Simulation summary

Sc2TeS2 [Immm], interstitial Sc, in the growth that favours it most / r2SCAN+rVV10 with HSE06 band edges (remark: further charges may be stable) / formation energy at the VBM for charge state +3 -2.11 eV / formation energy at the VBM for charge state +2 -1.35 eV
Te2O3F2 [P-1], F self-interstitial (F_i), in the growth limit that most favours this defect / r2SCAN+rVV10 with HSE06 band edges / formation energy at the VBM for charge state +1 -0.48 eV / formation energy at the VBM for charge state -1 3.56 eV